[r2SCAN+rVV10] tetragonal GeTe2 (I-42d, tetragonal): cell volume V = 407.9 Å³, number of formula units Z = 4
[MACE-MPA-0 (machine-learned potential)] cubic TaNbCo4 (F-43m, cubic): unit cell volume = 306.3 Å³, number of atoms in the cell = 24
[r²SCAN] Zn2SnGeN4 (I-4): cell volume V = 197.9 Å³, number of formula units Z = 2
[optB88-vdW] CsKWO2F4 (Cm): cell volume = 314.7 Å³, number of formula units Z = 2
[LDA] AlB2-type ZrB2 (P6/mmm): unit-cell volume (Z = 1) = 29.70 Å³, volume per atom = 9.899 Å³
[r2SCAN+U] tetragonal FeMo2O6 (P-421m, tetragonal): cell volume V (Z = 2) = 200.2 Å³, volume per atom = 11.12 Å³
[r2SCAN+rVV10] rhombohedral Bi2SSe2 (R-3m, rhombohedral): conventional cell volume (hexagonal axes) = 420.6 Å³, number of formula units Z = 3
[r²SCAN] orthorhombic Zr3C2N (Immm, orthorhombic): unit-cell volume (12 atoms) = 152.9 Å³
[PET-MAD-S 1.6 (machine-learned potential)] hexagonal Pd2Ge (P63/mmc, hexagonal): cell volume V (6 atoms) = 89.12 Å³
[SevenNet-0 (machine-learned potential)] L10 FePt: cell volume = 28.10 Å³, number of atoms in the cell = 2
[HSE] Li2ZnGe (F-43m): unit cell volume (Z = 4) = 229.0 Å³
[PET-OMat-S (machine-learned potential)] monoclinic Zn3CdHgSeTe4 (Pm, monoclinic): volume of the conventional unit cell = 621.4 Å³, number of atoms in the cell = 20
[GGA-PBEsol] tetragonal Cs2MgCl4 (I4/mmm, tetragonal): unit cell volume (14 atoms) = 426.3 Å³, volume per atom = 30.45 Å³
[r2SCAN+rVV10] AcMnO3 (Pm-3m): unit-cell volume = 61.60 Å³, number of formula units Z = 1
[r²SCAN] triclinic Fr2SiO2(OH)2 (P-1, triclinic): unit cell volume = 307.8 Å³, number of formula units Z = 2
[LDA] LaNbO4 (I41/a): conventional cell volume (Z = 4) = 321.2 Å³
[r²SCAN] monoclinic Fe3Pd4 (C2/m, monoclinic): volume of the unit cell = 195.2 Å³, number of formula units Z = 2, volume per atom = 13.94 Å³
[GGA-PBEsol] tetragonal Sn5SeTe4 (I4/mmm, tetragonal): volume of the unit cell = 603.1 Å³, number of formula units Z = 2, volume per atom = 30.15 Å³
[r²SCAN] orthorhombic LaAsS (Pnma, orthorhombic): conventional cell volume (24 atoms) = 583.0 Å³, volume per atom = 24.29 Å³
[GGA-PBEsol] tetragonal Cr2MoCu12 (I4/m, tetragonal): conventional cell volume (Z = 2) = 359.8 Å³
[r²SCAN] orthorhombic CsErZnTe3 (Cmcm, orthorhombic): conventional cell volume = 873.1 Å³, number of atoms in the cell = 24, volume per atom = 36.38 Å³
[GGA-PBEsol] LaGa5Al2O12 (R3): unit cell volume (hexagonal axes) = 608.8 Å³, number of atoms in the cell = 60
[PBEsol+D3] ZnIn2SnO6 (R3): cell volume V (hexagonal axes, Z = 3) = 363.2 Å³, volume per atom = 12.11 Å³
[HSE] tetragonal ZnCd3S4 (I-42m, tetragonal): unit cell volume (16 atoms) = 384.2 Å³
[HSE] CaNiCu2 (R3m): cell volume (hexagonal axes, Z = 3) = 214.4 Å³
[r2SCAN+rVV10] monoclinic Y6Au2TeSe3 (C2/m, monoclinic): volume of the conventional unit cell (24 atoms) = 606.0 Å³
[r²SCAN] rhombohedral SiGe4 (R-3m, rhombohedral): conventional cell volume (hexagonal axes, 30 atoms) = 665.8 Å³
[r²SCAN] A15 Ta3Au (Pm-3n): unit cell volume (Z = 2) = 141.4 Å³, volume per atom = 17.68 Å³
[LDA+SOC] β-MgPd3 (Pm-3m, cubic): cell volume (4 atoms) = 57.92 Å³, volume per atom = 14.48 Å³
[LDA] tetragonal LiLuCl4 (I41/a, tetragonal): unit cell volume (24 atoms) = 486.9 Å³, volume per atom = 20.29 Å³
[r²SCAN] monoclinic Mg3Au2Al5 (C2/m, monoclinic): unit cell volume (Z = 16) = 2898 Å³
[r2SCAN+rVV10] monoclinic Cs2Sb3Te6 (C2/m, monoclinic): cell volume V (Z = 2) = 887.3 Å³